Calculated properties

We ran r²SCAN on the 121Sb Mössbauer spectrum of hexagonal MnSb and found that its Sb isomer shift relative to InSb is -0.11 mm/s, its electric quadrupole interaction parameter eQV_zz for antimony is -1.69 mm/s, its electric field gradient V_zz at Sb is 3.85 ×10²¹ V/m² and its quadrupole asymmetry parameter for antimony is 0.00. When AuZn deposited on CdS(0001) is calculated with r²SCAN with HSE06 band edges (remark: this method failed its lab check), the φ_Bn is 0.26 eV and the φ_Bp is 1.91 eV. When NiCu₂Mo [No. 123] is calculated with r²SCAN (remark: doubtful: a missing or small moment may come from starting with too little spin, or none), the minimum optical phonon frequency ω_min at the Γ point (imaginary modes negative) is 84.50 cm^-1. When VHfCa₂O₆ [No. 14] is calculated with HSE, the theoretical band gap is 2.52 eV. We ran r²SCAN on ZnAgLa₄ [No. 123] and found that its volume-normalized absorption cross section of a small nanosphere in water (400–700 nm) is 19 μm²/μm³ and its volume-normalized absorption cross section of a small nanosphere in water (700–1350 nm) is 4.9 μm²/μm³. When Cr₂ZrCP [No. 63] is calculated with r²SCAN, the plasma energy is 2.26 eV, the Fermi-surface rms average of v_F is 2.47 ×10⁵ m/s, the product of resistivity and mean free path is 25.5 ×10⁻¹⁶ Ω m², the lowest plasma frequency ω_p is 1.99 eV, the maximum plasma energy ħω_p is 2.69 eV and the ρλ product along the best axis is 18.6 ×10⁻¹⁶ Ω m². We ran r²SCAN on W₃Ti₃Ge₂Si [No. 189] and found that its minimum optical phonon frequency ω_min at the Γ point (imaginary modes negative) is 102.5 cm^-1. When a statistically disordered mixed crystal of PbₓGe₁₋ₓSe (x = 0.622) [No. 225] is calculated with r²SCAN+rVV10 (remark: The cell didn't keep the structure that is given, since the atoms of one kind of site moved 0.12 Å together, so its values are those of a distorted form), the mixing energy is 20.0 meV per atom, the regular solution parameter Ω is 0.171 eV per shared site, the calculated density is 7.18 g/cc and the excess volume over the linear Vegard interpolation between end members is 4.2 %.